Computed values

Formula	Symmetry	Case	Functional	Remark	Computed bandgap energy [eV]	observed
AuSe (gold monoselenide)	C2/c	-	DFT-HSE06	-	0.0	AuSe (α, C2/m): band gap 0.6 eV (bulk)
Zr₂Ni₃Ge₄	Cmce	-	DFT-r2SCAN	-	0.0	-
Ni₆RhCu	Fmmm	-	DFT-HSE06	-	0.0	-
layered lithium niobite	-	-3% strain along [11-20], no Poisson relaxation	r2SCANh	-	2.3	-
Cs₂CdTiS₄	Fddd	-	DFT-HSE06	-	3.3	-
TbYCuInC	Pmmm	3/3 SL	HSE12s	-	0.0	-
CdAs₂ (cadmium diarsenide)	I4₁22	-0.8% strain applied along the [001] axis	DFT-HSE06	-	0.9	unstrained CdAs2 (tetragonal, I4122): band gap 1.0 eV
Hf₂CSe	R3m	-	HSE03	-	0.0	-
Sc8CoIr	P-1	-	vdW-DF3-opt1	-	0.0	-
AgAsSe2	P3m1	-	DFT-HSE06	-	0.6	AgAsSe2 (rocksalt (B1), Fm-3m): band gap 0.9 eV
Cu₂ZrTeSeS	C2/m	-	DFT-HSE06	-	0.8	-
Ta₂V₀.₇₅Cr₀.₂₅O₆	P4₂/mnm	chemically disordered alloy	DFT-HSE06	-	1.5	-
LiGd₂IrO₆	P2₁/c	-	DFT-HSE06	-	1.2	-
CsSb (cesium monoantimonide)	Pnma	-	DFT-HSE06	-	0.0	CsSb (P212121): band gap 0.8 eV
NaTl₄Br₅	Immm	-	r2SCAN+rVV10	-	2.3	-
La2CrGa6	Fm-3m	-	DFT-HSE06	not the ground state	0.0	-